Computed values

CuK2F4 (space group Cmce) by r2SCAN+U → mean Bader charge on potassium atoms 0.89 e, mean Bader charge on copper atoms 1.41 e, mean Bader charge on fluorine atoms -0.80 e